compound & space group & case & functional & result \\
\hline
SnZrMn$_2$O$_6$ & R3, no. 146 & T/K = 300 & r2SCAN+U & κ$_L$,a 7.3 W/(m·K); lattice thermal conductivity along the b axis 7.3 W/(m·K); κ$_L$ along c 6.8 W/(m·K) \\
Sn3GeO8 & P-4m2 & +1% biaxial strain in the (110) plane & r²SCAN & a-axis length 3.930 angstrom; c 10.05 angstrom; volumetric mass density 5.960 g/cm³; mean nearest-neighbour distance 1.983 angstrom; shortest Sn–neighbor distance in the first coordination shell 2.035 angstrom; first-shell Sn bond distance (max.) 2.110 angstrom \\
BaCuSn2Se4 & Cmcm & - & r2SCAN+rVV10 & unscreened Drude plasma energy 2.27 eV; lowest principal unscreened plasma frequency 1.91 eV; energy of the lowest-lying plasmon 13.59 eV; solar absorptance α$_s$ (opaque) 65 %; luminous transmittance of a 10 nm thick film 42 %; energy width ΔE of the hyperbolic window 0.00 eV \\
BaMoFeP2 & I-4m2 & - & r²SCAN & unscreened Drude plasma energy 2.53 eV; lowest principal unscreened plasma frequency 1.30 eV; energy of the lowest-lying plasmon 13.80 eV; solar absorptance α$_s$ (opaque) 56 %; luminous transmittance of a 10 nm thick film 33 %; energy width ΔE of the hyperbolic window 0.01 eV \\